First-principles data

According to r²SCAN, BaAgO₂ (space group #62) has a net moment of 0.00 μB/formula unit.
At the PBEsol level, barium iron tantalate (space group #123) (remark: not the ground state) shows a net moment of 3.88 μB/formula unit.
According to r²SCAN, CoNiSi₄ (space group #123) has a net moment of 0.00 μB/formula unit.
According to r2SCAN+rVV10, V5Te8 (space group C2/m) has a net moment of 0.00 μB/formula unit.
At the HSE06 level, CaSm₂BeO₅ (space group #62) (remark: 4f moments left out) shows a net moment of 0.00 μB/formula unit.
According to r2SCAN+rVV10, ErZrSbO₅ (space group #13) (remark: 4f moments left out) has a net moment of 0.00 μB/formula unit.
According to r2SCAN+U, NaCuMnGeO₄ (space group #82) has a net moment of 0.00 μB/formula unit.
According to r²SCAN, Li2Pt2B (space group Pbam) has a net moment of 0.00 μB/formula unit.
At the r²SCAN level, Ba3MoN3 (space group P63/m) shows a net moment of 0.00 μB/formula unit.
At the PBEsol level, Y2CrPt3Si4 (space group P-4m2) (remark: other calculations of this phase find no net moment) shows a net moment of 2.05 μB/formula unit.
According to r2SCAN+rVV10, LiYS₂ (space group #12) has a net moment of 0.00 μB/formula unit.
At the r²SCAN level, Ca2NiHfO6 (space group P21/c) shows a net moment of 0.00 μB/formula unit.